1. IrNb$_{9}$S$_{20}$ in P$\bar{1}$, triclinic: r²SCAN+rVV10 layer exfoliation energy 22.9 meV/Å², E$_{exfoliation}$ 76 meV atom⁻¹, single-layer electronic density of states at the Fermi energy 0.32 per eV per atom, Φ$_{monolayer}$ 5.62 eV, layer thickness between outermost atomic planes 3.21 Å
2. Nb$_{3}$SIBr$_{3}$Cl$_{3}$ in P3m1, trigonal: r²SCAN+rVV10 layer exfoliation energy 16.5 meV/Å², E$_{exfoliation}$ 66 meV atom⁻¹, vacuum level shift ΔE$_{vac}$ across the layer 0.82 eV, layer thickness between outermost atomic planes 3.44 Å, strain ε of the layer when freed from the bulk 0.0 %
3. SnSe$_{2}$ in P6$_{3}$mc, hexagonal: r²SCAN+rVV10 layer exfoliation energy 17.1 meV/Å², E$_{exfoliation}$ 72 meV atom⁻¹, ionisation energy I of the free-standing layer 6.33 eV
4. BaSr2Zn2Ga2 in R-3m: r²SCAN+rVV10 layer exfoliation energy 36.7 meV/Å², E$_{exfoliation}$ 90 meV atom⁻¹, single-layer electronic density of states at the Fermi energy 0.51 per eV per atom, Φ$_{monolayer}$ 2.49 eV, layer thickness between outermost atomic planes 8.67 Å
5. Mg$_{2}$In$_{2}$S$_{5}$ in P3m1, trigonal: r²SCAN+rVV10 layer exfoliation energy 39.5 meV/Å², exfoliation energy E$_{exf}$ (dispersion term omitted) 25.3 meV/Å²
6. Bi2TeS2 in R3m: r²SCAN+rVV10 layer exfoliation energy 20.1 meV/Å², monolayer ionization potential 6.115 eV, areal magnetization of an isolated monolayer 0 μB per nm², computed offset of the lowest direct gap above the band gap E$_{g}$ in a free-standing single layer 0.14 eV, computed band gap increase from bulk to freestanding monolayer 0.41 eV
7. MnRhBi$_{3}$ in Cmmm, orthorhombic: r²SCAN+rVV10 layer exfoliation energy 33.0 meV/Å², exfoliation energy E$_{exf}$ (dispersion term omitted) 13.8 meV/Å²
8. TiOCl in Pmmn: r²SCAN+U+rVV10 layer exfoliation energy 14.2 meV/Å², E$_{exfoliation}$ 31 meV atom⁻¹, ionisation energy I of the free-standing layer 6.15 eV, monolayer electron affinity χ 4.74 eV